Boltzmann equation in r²SCAN gives AlSiCN in P3m1 a share of the lattice thermal conductivity that is tunnelling between modes at 300 K by the Boltzmann equation in r2SCAN of 0.00 %, a ratio of the best direction's lattice thermal conductivity to the worst's at 300 K by the Boltzmann equation in r2SCAN of 1.44, a lattice thermal conductivity in its worst direction at 300 K by the Boltzmann equation in r2SCAN of 231.94 W/(m K), a mean width of the phonons, as a share of their frequency, at 300 K by the Boltzmann equation in r2SCAN of 0.20 % and a mean lattice thermal conductivity in r2SCAN at 300 K of 300.65 W/(m K).
Boltzmann equation in r²SCAN+rVV10 predicts that dehydroxylated pyrophyllite (Al2Si4O11) in P-1 has a share of the lattice thermal conductivity that is tunnelling between modes at 300 K by the Boltzmann equation in r2SCAN of 7.58 %, a ratio of the best direction's lattice thermal conductivity to the worst's at 300 K by the Boltzmann equation in r2SCAN of 7.75, a lattice thermal conductivity in its worst direction at 300 K by the Boltzmann equation in r2SCAN of 1.56 W/(m K), a mean width of the phonons, as a share of their frequency, at 300 K by the Boltzmann equation in r2SCAN of 2.48 % and a mean lattice thermal conductivity in r2SCAN with dispersion forces at 300 K of 7.7 W/(m K).
Boltzmann equation in r²SCAN+rVV10 gives AgCdGaTe₃ in Cm a share of the lattice thermal conductivity that is tunnelling between modes at 300 K by the Boltzmann equation in r2SCAN of 4.22 %, a ratio of the best direction's lattice thermal conductivity to the worst's at 300 K by the Boltzmann equation in r2SCAN of 1.34, a lattice thermal conductivity in its worst direction at 300 K by the Boltzmann equation in r2SCAN of 1.46 W/(m K), a mean width of the phonons, as a share of their frequency, at 300 K by the Boltzmann equation in r2SCAN of 3.43 %, a mean lattice thermal conductivity at 300 K by the Boltzmann equation in r2SCAN of 1.66 W/(m K) and a mean lattice thermal conductivity in r2SCAN with dispersion forces at 300 K in grains of 20 nm of 0.696 W/(m K).
Boltzmann equation in r²SCAN predicts that NaCaNdF6 in P3 has a share of the lattice thermal conductivity that is tunnelling between modes at 300 K by the Boltzmann equation in r2SCAN of 13.34 %, a ratio of the best direction's lattice thermal conductivity to the worst's at 300 K by the Boltzmann equation in r2SCAN of 1.64, a lattice thermal conductivity in its worst direction at 300 K by the Boltzmann equation in r2SCAN of 2.42 W/(m K), a mean width of the phonons, as a share of their frequency, at 300 K by the Boltzmann equation in r2SCAN of 3.00 % and a mean lattice thermal conductivity in r2SCAN at 300 K of 2.93 W/(m K).
Boltzmann equation in r²SCAN+rVV10 gives MgSnN₂ in Pmc2₁ a share of the lattice thermal conductivity that is tunnelling between modes at 300 K by the Boltzmann equation in r2SCAN of 0.10 %, a ratio of the best direction's lattice thermal conductivity to the worst's at 300 K by the Boltzmann equation in r2SCAN of 1.77, a lattice thermal conductivity in its worst direction at 300 K by the Boltzmann equation in r2SCAN of 49.43 W/(m K), a mean width of the phonons, as a share of their frequency, at 300 K by the Boltzmann equation in r2SCAN of 0.33 % and a mean lattice thermal conductivity in r2SCAN with dispersion forces at 300 K of 64.2 W/(m K).
Boltzmann equation in r²SCAN predicts that sinhalite (MgAlBO₄) has a share of the lattice thermal conductivity that is tunnelling between modes at 300 K by the Boltzmann equation in r2SCAN of 2.90 %, a ratio of the best direction's lattice thermal conductivity to the worst's at 300 K by the Boltzmann equation in r2SCAN of 1.98, a lattice thermal conductivity in its worst direction at 300 K by the Boltzmann equation in r2SCAN of 11.84 W/(m K), a mean width of the phonons, as a share of their frequency, at 300 K by the Boltzmann equation in r2SCAN of 0.95 % and a mean lattice thermal conductivity in r2SCAN at 300 K of 19.04 W/(m K).
Boltzmann equation in r²SCAN+D4 predicts that Tb₂NCl₂ in P-3m1 has a share of the lattice thermal conductivity that is tunnelling between modes at 300 K by the Boltzmann equation in r2SCAN of 0.33 % and a mean width of the phonons, as a share of their frequency, in r2SCAN with dispersion forces at 300 K of 0.6 %.
Boltzmann equation in r²SCAN+rVV10 gives CuPt-ordered GaAlAs2 in R3m a share of the lattice thermal conductivity that is tunnelling between modes at 300 K by the Boltzmann equation in r2SCAN of 0.15 %, a ratio of the best direction's lattice thermal conductivity to the worst's at 300 K by the Boltzmann equation in r2SCAN of 1.17, a lattice thermal conductivity in its worst direction at 300 K by the Boltzmann equation in r2SCAN of 39.65 W/(m K), a mean width of the phonons, as a share of their frequency, in r2SCAN with dispersion forces at 300 K of 0.3 % and a mean lattice thermal conductivity at 300 K by the Boltzmann equation in r2SCAN of 44.01 W/(m K). As measured, Al0.5Ga0.5As (alloy, F-43m) has a thermal conductivity of 11 W/(m K) (alloy).
Boltzmann equation in r²SCAN gives BaAl₁₂O₁₉ in P6₃mc a share of the lattice thermal conductivity that is tunnelling between modes at 300 K by the Boltzmann equation in r2SCAN of 12.40 % and a mean width of the phonons, as a share of their frequency, at 300 K by the Boltzmann equation in r2SCAN of 1.03 %.
Boltzmann equation in r²SCAN+rVV10 predicts that La₂ZrSe₅ in Pnma has a share of the lattice thermal conductivity that is tunnelling between modes at 300 K by the Boltzmann equation in r2SCAN of 17.00 %, a ratio of the lattice thermal conductivity in r2SCAN with dispersion forces at 300 K in the best direction to that in the worst of 1.7, a lattice thermal conductivity in r2SCAN with dispersion forces at 300 K in the worst direction of 1.17 W/(m K), a mean width of the phonons, as a share of their frequency, in r2SCAN with dispersion forces at 300 K of 1.5 % and a mean lattice thermal conductivity at 300 K by the Boltzmann equation in r2SCAN of 1.63 W/(m K).
Boltzmann equation in r²SCAN+rVV10 gives GaPSe4 in P-42c a share of the lattice thermal conductivity that is tunnelling between modes at 300 K by the Boltzmann equation in r2SCAN of 10.00 %, a ratio of the best direction's lattice thermal conductivity to the worst's at 300 K by the Boltzmann equation in r2SCAN of 4.03, a lattice thermal conductivity in its worst direction at 300 K by the Boltzmann equation in r2SCAN of 0.59 W/(m K), a mean width of the phonons, as a share of their frequency, at 300 K by the Boltzmann equation in r2SCAN of 2.40 % and a mean lattice thermal conductivity at 300 K by the Boltzmann equation in r2SCAN of 1.79 W/(m K).
Boltzmann equation in r²SCAN gives Sr₃Lu₄O₉ in R3 a share of the lattice thermal conductivity that is tunnelling between modes at 300 K by the Boltzmann equation in r2SCAN of 12.46 %, a ratio of the lattice thermal conductivity in r2SCAN at 300 K in the best direction to that in the worst of 1.21, a lattice thermal conductivity in r2SCAN at 300 K in the worst direction of 3.53 W/(m K), a mean width of the phonons, as a share of their frequency, in r2SCAN at 300 K of 3.3 % and a mean lattice thermal conductivity at 300 K by the Boltzmann equation in r2SCAN of 3.77 W/(m K).
Boltzmann equation in r²SCAN predicts that Ag₂BeSnTe₄ in I-42m has a share of the lattice thermal conductivity that is tunnelling between modes at 300 K by the Boltzmann equation in r2SCAN of 3.65 % and a mean width of the phonons, as a share of their frequency, at 300 K by the Boltzmann equation in r2SCAN of 2.72 %.
Boltzmann equation in r²SCAN predicts that MgHf4O9 in C2/m has a share of the lattice thermal conductivity that is tunnelling between modes at 300 K by the Boltzmann equation in r2SCAN of 11.65 %, a mean width of the phonons, as a share of their frequency, at 300 K by the Boltzmann equation in r2SCAN of 2.65 % and a mean lattice thermal conductivity in r2SCAN at 300 K of 6.24 W/(m K).
Boltzmann equation in r²SCAN+rVV10 predicts that Ca₄Al₂Si₂O₁₁ in C2 has a share of the lattice thermal conductivity that is tunnelling between modes at 300 K by the Boltzmann equation in r2SCAN of 24.26 %, a ratio of the best direction's lattice thermal conductivity to the worst's at 300 K by the Boltzmann equation in r2SCAN of 1.21, a lattice thermal conductivity in its worst direction at 300 K by the Boltzmann equation in r2SCAN of 3.35 W/(m K), a mean width of the phonons, as a share of their frequency, at 300 K by the Boltzmann equation in r2SCAN of 2.72 % and a mean lattice thermal conductivity in r2SCAN with dispersion forces at 300 K of 3.7 W/(m K).
Boltzmann equation in r²SCAN+rVV10 gives Sc₂GeTe₄ in C2/m a share of the lattice thermal conductivity that is tunnelling between modes at 300 K by the Boltzmann equation in r2SCAN of 14.44 %, a ratio of the best direction's lattice thermal conductivity to the worst's at 300 K by the Boltzmann equation in r2SCAN of 1.30, a lattice thermal conductivity in its worst direction at 300 K by the Boltzmann equation in r2SCAN of 1.05 W/(m K), a mean width of the phonons, as a share of their frequency, at 300 K by the Boltzmann equation in r2SCAN of 4.21 % and a mean lattice thermal conductivity in r2SCAN with dispersion forces at 300 K of 1.17 W/(m K).
Boltzmann equation in r²SCAN+rVV10 predicts that Mg₃ZnSe₄ in P-43m has a share of the lattice thermal conductivity that is tunnelling between modes at 300 K by the Boltzmann equation in r2SCAN of 1.02 %, a ratio of the best direction's lattice thermal conductivity to the worst's at 300 K by the Boltzmann equation in r2SCAN of 1.00, a lattice thermal conductivity in r2SCAN with dispersion forces at 300 K in the worst direction of 15.57 W/(m K), a mean width of the phonons, as a share of their frequency, at 300 K by the Boltzmann equation in r2SCAN of 0.72 % and a mean lattice thermal conductivity at 300 K by the Boltzmann equation in r2SCAN of 15.57 W/(m K).
Boltzmann equation in r²SCAN predicts that CuCd₂GaTe₄ in I-42m has a share of the lattice thermal conductivity that is tunnelling between modes at 300 K by the Boltzmann equation in r2SCAN of 2.24 %, a ratio of the best direction's lattice thermal conductivity to the worst's at 300 K by the Boltzmann equation in r2SCAN of 1.10, a lattice thermal conductivity in its worst direction at 300 K by the Boltzmann equation in r2SCAN of 4.11 W/(m K), a mean width of the phonons, as a share of their frequency, at 300 K by the Boltzmann equation in r2SCAN of 1.74 % and a mean lattice thermal conductivity in r2SCAN at 300 K of 4.38 W/(m K).
Boltzmann equation in r²SCAN gives BaLu₂O₄ in Pnma a share of the lattice thermal conductivity that is tunnelling between modes at 300 K by the Boltzmann equation in r2SCAN of 5.61 %, a ratio of the best direction's lattice thermal conductivity to the worst's at 300 K by the Boltzmann equation in r2SCAN of 2.34, a lattice thermal conductivity in its worst direction at 300 K by the Boltzmann equation in r2SCAN of 4.68 W/(m K), a mean width of the phonons, as a share of their frequency, at 300 K by the Boltzmann equation in r2SCAN of 2.09 %, a mean lattice thermal conductivity at 300 K by the Boltzmann equation in r2SCAN of 6.98 W/(m K) and a mean lattice thermal conductivity in r2SCAN at 300 K in grains of 20 nm of 2.93 W/(m K).